Computed values

| formula | symmetry | system | functional | remark | result | measured |
|---|---|---|---|---|---|---|
| RbNa$_{2}$SbO$_{4}$ | I-42m | - | r²SCAN shifted to the HSE06 gap | - | refractive index at long wavelengths 1.66; electronic permittivity 2.75; refractive index at 589 nm 1.69; birefringence at long wavelengths 0.008; birefringence at 589 nm 0.010; Abbe number 31 | - |
| CaPu(BO3)2 | R-3 | - | r2SCAN meta-GGA | - | formation energy -3.08 eV/atom | - |
| amorphous ZnGa2O4 | - | - | r²SCAN+rVV10 | a learned potential made the glass | harmonic heat capacity (500 K) 0.580 J/(g K); harmonic heat capacity (600 K) 0.599 J/(g K) | - |
| KAu$_{3}$S$_{2}$ | P-3m1 | - | HSE06 hybrid DFT | - | calculated smallest direct gap 2.997 eV | - |
| CuRhS$_{2}$ | R-3m | holes | r²SCAN + spin-orbit coupling | The undoped crystal's own electrons and holes change the coefficient by 10 μV/K or more up to 10¹⁸ per cm³ at 600 K and up to 10¹⁹ at 900 K, and the second set's often at heavier doping and lower temperature too. Those values, of which some even have their sign reversed, hang on the gap, and on giving electrons and holes the same relaxation time. r2SCAN usually makes a gap too narrow. HSE06 gives these bands a gap of 1.65 eV | Seebeck coefficient at 300 K (doping 1e+18 per cm³) 708 μV/K; Seebeck coefficient at 300 K (doping 1e+19 per cm³) 510 μV/K; Seebeck coefficient at 300 K (doping 1e+20 per cm³) 312 μV/K; Seebeck coefficient at 300 K (doping 1e+21 per cm³) 117 μV/K | - |
| Ba3CdU2S9 | P-3m1 | - | HSE06 hybrid DFT | - | calculated band gap 1.97 eV | - |
| NaCrP$_{2}$O$_{7}$ | P2$_{1}$/c | - | r²SCAN+U | - | elastic constant (C44) 93.1 GPa; elastic constant (C55) 45.4 GPa; elastic constant (C66) 63.1 GPa; elastic constant (C15) -5.8 GPa; elastic constant (C25) -10.8 GPa; elastic constant (C35) 2.4 GPa | - |
| Ba$_{3}$Hf$_{2}$O$_{7}$ | I4/mmm | V$_{\mathrm{O}}$ center, Wyckoff site 2b, x = 0, y = 0, z = 0.5, growth conditions minimizing the defect formation energy | r²SCAN with HSE06 band edges | further charges may be stable | formation energy with Fermi level in mid gap -1.07 eV | - |
| ScZr$_{8}$ | P6/mmm | - | r2SCAN meta-GGA | metallic, and in good metals electrons carry most of the heat | bulk over shear modulus 1.66; longitudinal sound speed 5.21 km/s; transverse sound speed 3.01 km/s; mean sound speed 3.34 km/s; Debye temperature 349 K; minimum lattice thermal conductivity 0.77 W/(m K) | - |
| distorted antiperovskite Ca$_{3}$AsN | - | Eu$_{\mathrm{Ca}}$ center, Wyckoff 4c, x = 0.01, y = 0.25, z = 0.04 | r²SCAN with HSE06 band edges | - | emission width at 300 K (electron capture at charge +1) 0.39 eV | - |
| Ga$_{4}$GeSb$_{2}$Te | I-42m | (001) facet, outermost layer a half layer of Sb, subsurface 2 Ga, from the bulk band edges | HSE06 hybrid DFT | - | surface ionization energy 4.97 eV | - |
| α-MnMoO4-type CrVO$_{4}$ | - | - | HSE06 hybrid DFT | - | calculated band gap 3.71 eV | CrVO4 (phase II): band gap 2.6 eV |
| Ni$_{3}$V$_{2}$O$_{8}$ | Cmce | - | r²SCAN+U | - | elastic constant (C11) 227 GPa; elastic constant (C12) 94.2 GPa; elastic constant (C13) 92.0 GPa; elastic constant (C22) 253 GPa; elastic constant (C23) 95.2 GPa; elastic constant (C33) 237 GPa | - |
| Fe$_{5}$Co$_{3}$Ni$_{2}$ | P2/m | - | PBEsol+DMFT at 600 K with a fixed double counting | - | magnetic ions' share of the states at the poorer edge of the gap by DMFT, taken as 0 if there is no gap or a wide band sets it 0.00 %; mean lasting moment of the Fe atoms by DMFT 2.37 μB | - |
| CoGeS | P2$_{1}$/c | (001) facet, outermost layer Ge, subsurface S | r2SCAN meta-GGA | - | surface energy 1.07 J/m2 | - |
| Ti$_{6}$FeGe$_{2}$ | P-62m | - | r2SCAN meta-GGA | - | mean Bader basin volume (Ti) 12.2 Å³; mean Bader basin volume (Fe) 20.8 Å³; mean Bader basin volume (Ge) 23.4 Å³ | - |